Simulation summary

formula & space group & case & theory & remark & strain energy per atom [meV per atom] \\
\hline
Au2 Lu1 & P6/mmm, hexagonal & ε_[0001] = +2.4%, uniaxial & vdW-DF-cx & doubtful & 4.512 \\